Calculated properties

In3Ga2AlSb6 (Pm) was studied in LDA, where its unit cell volume (12 atoms) equals 370.1 Å³. Within SevenNet-l3i5 (machine-learned potential), TiNi (P-6m2) (remark: doubtful: it relaxed to a cell whose proportions differ from the given one's by over 8%) is found to have a unit cell volume of 28.36 Å³ and a number of atoms in the cell of 2. NbWO4 (P-421m) was studied in SevenNet-l3i5 (machine-learned potential) (remark: doubtful: it relaxed to a cell whose proportions differ from the given one's by over 8%), where its unit cell volume (Z = 2) equals 151.8 Å³ and its volume per atom equals 12.65 Å³. CaRh2O6 (P-31m) was studied in MACE-MPA-0 (machine-learned potential), where its unit cell volume (Z = 1) equals 119.0 Å³. Na5HCl2F2 (C2/m) was studied in GGA-PBEsol, where its unit cell volume (20 atoms) equals 331.8 Å³ and its volume per atom equals 16.59 Å³. Ba5AgP (P21/m) was studied in r²SCAN, where its unit cell volume equals 652.5 Å³, its number of formula units Z equals 2 and its volume per atom equals 46.61 Å³. Na2Cu2ZrO4 (C2/m) was studied in SevenNet-0 (machine-learned potential), where its unit cell volume (Z = 2) equals 242.6 Å³ and its volume per atom equals 13.48 Å³. Zr2CuGa3 (Cm) was studied in r²SCAN, where its unit cell volume (12 atoms) equals 201.7 Å³. Within SevenNet-0 (machine-learned potential), NaNO2 (Imm2) is found to have a unit cell volume (8 atoms) of 110.7 Å³ and a volume per atom of 13.84 Å³. RbKNaAuF6 (F-43m) was studied in SOGGA, where its unit cell volume (40 atoms) equals 645.2 Å³ and its volume per atom equals 16.13 Å³. Within PET-OMat-S (machine-learned potential), Ru3Co4 (C2/m) is found to have a unit cell volume (Z = 2) of 168.1 Å³. Ba3SrF8 (I4/mmm) was studied in r²SCAN, where its unit cell volume equals 452.6 Å³ and its number of formula units Z equals 2. Within r²SCAN, dhcp cobalt (P63/mmc) is found to have a unit cell volume of 42.72 Å³, a number of atoms in the cell of 4 and a volume per atom of 10.68 Å³. Within PET-OMat-S (machine-learned potential), Si7Ge2Sn5 (R3m) is found to have a unit cell volume (hexagonal axes) of 1099 Å³, a number of formula units Z of 3 and a volume per atom of 26.16 Å³. Within HSE, Na2ThAs2 (P-3m1) is found to have a unit cell volume (5 atoms) of 131.6 Å³. HgCd2Te2Se (Cmc21) was studied in r2SCAN+rVV10, where its unit cell volume equals 781.9 Å³ and its number of formula units Z equals 4. CaCl2-type calcium bromide (Pnnm) was studied in MS2, where its unit cell volume equals 198.8 Å³, its number of formula units Z equals 2 and its volume per atom equals 33.14 Å³. Within LDA, Y2ScAlN4 (P2/m) is found to have a unit cell volume of 94.25 Å³ and a number of formula units Z of 1. RuTi2 (I4/mmm) was studied in PET-OMAD-S (machine-learned potential), where its unit cell volume equals 88.53 Å³ and its number of formula units Z equals 2. Zr3BN5 (P-6) was studied in r²SCAN, where its unit cell volume (Z = 3) equals 347.2 Å³ and its volume per atom equals 12.86 Å³. Rb2PuHCl6 (P-1) was studied in r2SCAN+U, where its unit cell volume equals 307.7 Å³ and its number of formula units Z equals 1. RhCo3 (Cmmm) was studied in PET-OMat-S (machine-learned potential), where its unit cell volume (Z = 2) equals 95.27 Å³ and its volume per atom equals 11.91 Å³. SrYAgTe3 (Cmcm) was studied in PET-OMAD-S+D3(BJ) (machine-learned potential), where its unit cell volume equals 668.1 Å³ and its number of atoms in the cell equals 24. Within r2SCAN+SOC, Pd9Mg2Zn (P-3m1) is found to have a unit cell volume of 179.5 Å³, a number of formula units Z of 1 and a volume per atom of 14.96 Å³. Within r²SCAN, Sc5Mg4Pd2 (Pbam) is found to have a unit cell volume (22 atoms) of 470.8 Å³ and a volume per atom of 21.40 Å³. pyrite-type lithium superoxide was studied in r2SCAN+D4, where its unit cell volume (12 atoms) equals 108.0 Å³ and its volume per atom equals 8.997 Å³. C8H8BrNO2 (P21) was studied in rVV10, where its unit cell volume (Z = 2) equals 409.8 Å³. Within r2SCAN+rVV10, AsTeCl (P3m1) is found to have a unit cell volume (Z = 1) of 80.22 Å³. Within r2SCAN-L, SnS3 (P4/nmm) is found to have a unit cell volume (Z = 2) of 174.9 Å³. Within r²SCAN, TlGaTe2 (I4/mcm) is found to have a unit cell volume of 508.0 Å³, a number of atoms in the cell of 16 and a volume per atom of 31.75 Å³. Within r2SCAN+rVV10, Na3SbTeSe3 (R3m) is found to have a unit cell volume (hexagonal axes) of 655.9 Å³, a number of atoms in the cell of 24 and a volume per atom of 27.33 Å³. Within r²SCAN, LaPtAl3 (I4mm) is found to have a unit cell volume (Z = 2) of 204.0 Å³.